First-principles data

r2SCAN gives intermetallic LaNiPdAl (P6_3mc) an energy above the convex hull of 85 meV per atom, a cohesive energy (E_coh) of 4.74 eV atom⁻¹, a density of states at the Fermi energy of 0.60 per eV per atom, a bare electronic specific heat coefficient γ of 5.68 mJ/(mol K²) and a mass density of 6.96 g/cm^3. r2SCAN gives intermetallic V5Co (Cmmm) an energy above the convex hull of 22 meV per atom, a cohesive energy (E_coh) of 4.77 eV atom⁻¹, a density of states at the Fermi energy of 0.90 per eV per atom, a bare electronic specific heat coefficient γ of 12.72 mJ/(mol K²) and a mass density of 6.83 g/cm^3. r2SCAN predicts that intermetallic Mg2Pd5Pt5 (C2/m) has an energy above the convex hull of 63 meV per atom, a cohesive energy (E_coh) of 4.71 eV atom⁻¹, a density of states at the Fermi energy of 0.97 per eV per atom, a bare electronic specific heat coefficient γ of 27.4 mJ/(mol K²), a mass density of 14.22 g/cm^3 and a ΔEf with SOC of -0.342 eV atom⁻¹. r2SCAN gives Na4O6 (Cc) an energy above the convex hull of 5 meV per atom, a cohesive energy (E_coh) of 3.12 eV atom⁻¹, a density of states at the Fermi energy of 0.21 per eV per atom, a bare electronic specific heat coefficient γ of 5.0 mJ/(mol K²) and a mass density of 2.65 g/cm^3. r2SCAN predicts that intermetallic Pd2Pt2Au3 (C2/m) has an energy above the convex hull of 69 meV per atom, a cohesive energy (E_coh) of 4.27 eV atom⁻¹, a density of states at the Fermi energy of 0.92 per eV per atom, a bare electronic specific heat coefficient γ of 15.19 mJ/(mol K²), a mass density of 17.6 g/cm^3 and a ΔEf with SOC of -0.020 eV atom⁻¹. r2SCAN predicts that intermetallic La6RhIr2Au (R3) has an energy above the convex hull of 60 meV per atom, a cohesive energy (E_coh) of 5.37 eV atom⁻¹, a density of states at the Fermi energy of 0.65 per eV per atom, a bare electronic specific heat coefficient γ of 15.4 mJ/(mol K²), a mass density of 8.00 g/cm^3 and a ΔEf with SOC of -0.684 eV atom⁻¹. r2SCAN gives Th5GeS4 (Immm) an energy above the convex hull of 6 meV per atom, a cohesive energy (E_coh) of 6.36 eV atom⁻¹, a density of states at the Fermi energy of 0.58 per eV per atom, a bare electronic specific heat coefficient γ of 13.8 mJ/(mol K²), a mass density of 9.25 g/cm^3 and a ΔEf with SOC of -1.813 eV atom⁻¹. r2SCAN predicts that intermetallic CrRh5Pt6 (Immm) has an energy above the convex hull of 17 meV per atom, a cohesive energy (E_coh) of 5.51 eV atom⁻¹, a density of states at the Fermi energy of 1.29 per eV per atom, a bare electronic specific heat coefficient γ of 36.5 mJ/(mol K²), a mass density of 16.58 g/cm^3 and a ΔEf with SOC of -0.116 eV atom⁻¹. r2SCAN gives intermetallic Y6RuCu5 (Cmmm) an energy above the convex hull of 18 meV per atom, a cohesive energy (E_coh) of 4.46 eV atom⁻¹, a density of states at the Fermi energy of 0.68 per eV per atom, a bare electronic specific heat coefficient γ of 19.1 mJ/(mol K²) and a mass density of 6.40 g/cm^3. r2SCAN predicts that TiMo (Cmmm) has an energy above the convex hull of 55 meV per atom, a cohesive energy (E_coh) of 5.22 eV atom⁻¹, a density of states at the Fermi energy of 1.09 per eV per atom, a bare electronic specific heat coefficient γ of 5.14 mJ/(mol K²) and a mass density of 7.55 g/cm^3. r2SCAN+rVV10 gives tin antimonide (SnSb3) (R-3m) an energy above the convex hull of 4 meV per atom, a cohesive energy (E_coh) of 2.97 eV atom⁻¹, a density of states at the Fermi energy of 0.28 per eV per atom, a bare electronic specific heat coefficient γ of 2.60 mJ/(mol K²), a mass density of 6.72 g/cm^3 and a ΔEf with SOC of 0.000 eV atom⁻¹. r2SCAN predicts that intermetallic Ba8Mg2Au (C2/m) has an energy above the convex hull of 37 meV per atom, a cohesive energy (E_coh) of 2.25 eV atom⁻¹, a density of states at the Fermi energy of 0.81 per eV per atom, a bare electronic specific heat coefficient γ of 20.9 mJ/(mol K²), a mass density of 4.19 g/cm^3 and a ΔEf with SOC of -0.149 eV atom⁻¹. r2SCAN predicts that lanthanum indium silicide (La5In2Si) (Pbam) has an energy above the convex hull of 31 meV per atom, a cohesive energy (E_coh) of 4.20 eV atom⁻¹, a density of states at the Fermi energy of 0.79 per eV per atom, a bare electronic specific heat coefficient γ of 14.80 mJ/(mol K²) and a mass density of 6.27 g/cm^3. r2SCAN gives Ca2NiRh4B4 (Fmmm) an energy above the convex hull of 5 meV per atom, a cohesive energy (E_coh) of 5.67 eV atom⁻¹, a density of states at the Fermi energy of 0.10 per eV per atom, a bare electronic specific heat coefficient γ of 2.6 mJ/(mol K²) and a mass density of 6.88 g/cm^3. r2SCAN predicts that intermetallic Ba3Cu2Zn4 (P-6m2) has an energy above the convex hull of 52 meV per atom, a cohesive energy (E_coh) of 2.33 eV atom⁻¹, a density of states at the Fermi energy of 0.55 per eV per atom, a bare electronic specific heat coefficient γ of 11.61 mJ/(mol K²) and a mass density of 5.47 g/cm^3. r2SCAN gives intermetallic Th5Sn4 (P6_3/mcm) an energy above the convex hull of 0.0 meV per atom, a cohesive energy (E_coh) of 5.41 eV atom⁻¹, a density of states at the Fermi energy of 0.67 per eV per atom, a bare electronic specific heat coefficient γ of 14.31 mJ/(mol K²), a mass density of 10.08 g/cm^3 and a ΔEf with SOC of -0.675 eV atom⁻¹. r2SCAN+rVV10 gives nickel rhodium telluride (Ni3RhTe8) (C2/m) an energy above the convex hull of 2 meV per atom, a cohesive energy (E_coh) of 3.68 eV atom⁻¹, a density of states at the Fermi energy of 0.42 per eV per atom, a bare electronic specific heat coefficient γ of 12.0 mJ/(mol K²), a mass density of 7.79 g/cm^3 and a ΔEf with SOC of -0.300 eV atom⁻¹. r2SCAN gives TaW (P-1) an energy above the convex hull of 37 meV per atom, a cohesive energy (E_coh) of 8.03 eV atom⁻¹, a density of states at the Fermi energy of 0.75 per eV per atom, a bare electronic specific heat coefficient γ of 3.54 mJ/(mol K²), a mass density of 18.01 g/cm^3 and a ΔEf with SOC of -0.067 eV atom⁻¹. As measured, Fe2Al5 (orthorhombic, Cmcm) has a density of 4.11 g/cm³. r2SCAN gives intermetallic Fe2Al5 (P6_3/mmc) an energy above the convex hull of 14 meV per atom, a cohesive energy (E_coh) of 4.12 eV atom⁻¹, a density of states at the Fermi energy of 0.09 per eV per atom, a bare electronic specific heat coefficient γ of 1.47 mJ/(mol K²) and a mass density of 4.20 g/cm^3. r2SCAN+rVV10 gives mercury chromium tantalum selenide (Hg2Cr2TaSe6) (C2/m) an energy above the convex hull of 100 meV per atom, a cohesive energy (E_coh) of 3.65 eV atom⁻¹, a density of states at the Fermi energy of 0.35 per eV per atom, a bare electronic specific heat coefficient γ of 9.0 mJ/(mol K²), a mass density of 7.19 g/cm^3 and a ΔEf with SOC of -0.588 eV atom⁻¹. r2SCAN gives intermetallic V3Cr3Mn2 (Pmmm) an energy above the convex hull of 21 meV per atom, a cohesive energy (E_coh) of 3.96 eV atom⁻¹, a density of states at the Fermi energy of 0.49 per eV per atom, a bare electronic specific heat coefficient γ of 9.20 mJ/(mol K²) and a mass density of 6.70 g/cm^3. r2SCAN gives copper cobalt telluride (Cu3Co3Te8) (R-3m) an energy above the convex hull of 28 meV per atom, a cohesive energy (E_coh) of 3.26 eV atom⁻¹, a density of states at the Fermi energy of 0.40 per eV per atom, a bare electronic specific heat coefficient γ of 13.2 mJ/(mol K²), a mass density of 7.34 g/cm^3 and a ΔEf with SOC of -0.117 eV atom⁻¹. r2SCAN+U+rVV10 predicts that lithium nickel bromide (LiNiBr4) (P2_1/c) has an energy above the convex hull of 121 meV per atom, a density of states at the Fermi energy of 0.22 per eV per atom, a bare electronic specific heat coefficient γ of 3.06 mJ/(mol K²) and a mass density of 4.55 g/cm^3. In the lab, CrB (I41/amd) shows a density of 6200 kg/m³ (tetragonal). r2SCAN gives tetragonal chromium monoboride (CrB) an energy above the convex hull of 0.0 meV per atom, a cohesive energy (E_coh) of 5.26 eV atom⁻¹, a density of states at the Fermi energy of 0.47 per eV per atom, a bare electronic specific heat coefficient γ of 2.24 mJ/(mol K²) and a mass density of 6.33 g/cm^3.